Calculated properties

* Li6MgSn2 in No. 58: r2SCAN unit cell volume 321.7 Å³, number of formula units Z 2
* MnFeO(AsO4) in No. 15: PBE+U unit cell volume 409.3 Å³, number of atoms in the cell 32, volume per atom 12.79 Å³
* ZrCuGa in P63/mmc: r2SCAN unit cell volume (6 atoms) 97.14 Å³, volume per atom 16.19 Å³
* In4PAsSb2 in I-4: r2SCAN unit cell volume 494.2 Å³, number of formula units Z 2
* CoCu3Al4 in P3m1: PBEsol unit cell volume (8 atoms) 106.2 Å³
* WAlO4 in C2/m: r2SCAN unit cell volume (24 atoms) 238.4 Å³
* BaSr2RhO5 in No. 71: r2SCAN unit cell volume 271.7 Å³, number of formula units Z 2, volume per atom 15.09 Å³
* La2Ga2Si3 in No. 12: r2SCAN unit cell volume (28 atoms) 640.9 Å³